Calculated properties

ordered TiSi0.5Ge0.5 (Cmmm, No. 65); DFT (PBEsol); density of states within about 0.2 eV of the Fermi level 0.611 states/eV per atom; mean Fermi velocity 3.389 10⁵ m/s
molybdenum trisulphide (MoS3) (Imma, No. 74), (001) in-plane biaxial strain of +2%; GFN1-xTB (tight binding); density of states within about 0.2 eV of the Fermi level 0.486 states/eV per atom; energy relative to the unstrained cell 7.064 meV/atom; mean in-plane stress, positive in tension 3.086 GPa
Ba2ReNiO6 (Fm-3m), on the lattice of Ba2UNiO6; hybrid DFT (HSE06); density of states within about 0.2 eV of the Fermi level 0.399 states/eV per atom; spin polarisation near the Fermi level 100 %; largest spin moment on one atom 1.789 μB; vs observed: unstrained Ba2ReNiO6 (six-layer hexagonal, P3m1): ordered moment = 1.6 μB (for Ni, along c, neutron powder diffraction)
ordered Hf0.5Ti0.5PtW (Imm2, No. 44), using the HfTiNi2W2 cell parameters; r2SCAN+rVV10; density of states within about 0.2 eV of the Fermi level 0.816 states/eV per atom
ordered ZrTiGe0.5Si0.5 (P4mm, No. 99), (001) in-plane biaxial strain of -1%; hybrid DFT (HSE06); density of states within about 0.2 eV of the Fermi level 0.657 states/eV per atom; energy relative to the unstrained cell 2.829 meV/atom; mean in-plane stress, positive in tension -2.801 GPa
Sn4Si3C (P3m1, No. 156), (0001) in-plane biaxial strain of +0.75%; DFT (r2SCAN); density of states within about 0.2 eV of the Fermi level 0.083 states/eV per atom; energy relative to the unstrained cell 1.341 meV/atom; mean in-plane stress, positive in tension 1.155 GPa
GdCu2In (Fm-3m, No. 225); HSE12s; density of states within about 0.2 eV of the Fermi level 0.275 states/eV per atom; spin polarisation near the Fermi level -14.51 %; largest spin moment on one atom 7.117 μB
MgYAu2 (P6_3/mmc, No. 194); DFT (r2SCAN); density of states within about 0.2 eV of the Fermi level 0.603 states/eV per atom
InPd4Sb3, (010) film, about 11 Å thick (on the ordered crystal's own axes), with As for the outermost Sb; hybrid DFT (HSE06); density of states within about 0.2 eV of the Fermi level 0.399 states/eV per atom
Co5RhPt2 (P3m1, No. 156); DFT (PBEsol); density of states within about 0.2 eV of the Fermi level 0.953 states/eV per atom; spin polarisation near the Fermi level -39.43 %
Co7Ga (Fm-3m, No. 225); DFT (PBEsol); density of states within about 0.2 eV of the Fermi level 1.440 states/eV per atom; spin polarisation near the Fermi level -68.95 %; shear modulus (Hill average) 84.99 GPa; Young's modulus (Hill average) 226.2 GPa; elastic constant C11 285.4 GPa; elastic constant C12 190.6 GPa
Li2CaAg2As2 (R-3m, No. 166); DFT (PBEsol); density of states within about 0.2 eV of the Fermi level 0.136 states/eV per atom; shear modulus (Hill average) 31.21 GPa; Young's modulus (Hill average) 79.24 GPa; elastic constant C11 133.8 GPa; elastic constant C12 54.84 GPa; elastic constant C13 18.99 GPa
BaPdZn2Sn (Imm2, No. 44), 2 GPa; r2SCAN+SOC; density of states within about 0.2 eV of the Fermi level 0.354 states/eV per atom
ScAgNiGa (P6_3mc, No. 186); hybrid DFT (HSE06); density of states within about 0.2 eV of the Fermi level 0.362 states/eV per atom
Ti2TaPd3Ge3 (Amm2, No. 38); BEEF-vdW; density of states within about 0.2 eV of the Fermi level 0.580 states/eV per atom
ZrIr2As2 (I4/mmm, No. 139), using the ZrCo2As2 cell parameters; hybrid DFT (HSE06); density of states within about 0.2 eV of the Fermi level 0.480 states/eV per atom
LiNi (R-3m, No. 166); DFT (r2SCAN) (remark: doubtful: the average over energy may be far from the value at the Fermi level itself, and can even change the other way); density of states within about 0.2 eV of the Fermi level 0.812 states/eV per atom
Ti2Sn (P6_3/mmc, No. 194); LDA (VWN); density of states within about 0.2 eV of the Fermi level 0.634 states/eV per atom
BaIn6Al2 (P4/mmm); AM05 (remark: doubtful); density of states within about 0.2 eV of the Fermi level 0.601 states/eV per atom
In3GaN3Sb (Pmm2, No. 25); mTASK; density of states within about 0.2 eV of the Fermi level 0.115 states/eV per atom
Pt5CuSi (P4/mmm, No. 123), using the Pt5AgSi cell parameters; r2SCAN+SOC; density of states within about 0.2 eV of the Fermi level 0.730 states/eV per atom
VCu3 (Pmmn); LDA (VWN); density of states within about 0.2 eV of the Fermi level 0.553 states/eV per atom
Nb2RuPd3Si4 (P-4m2, No. 115), 15 GPa; DFT (PBEsol); density of states within about 0.2 eV of the Fermi level 0.510 states/eV per atom
SrPd4Si4, (100)-cut slab, approximately 8 Å thick, indexed in the unit cell of the ordered structure; SG4; density of states within about 0.2 eV of the Fermi level 0.289 states/eV per atom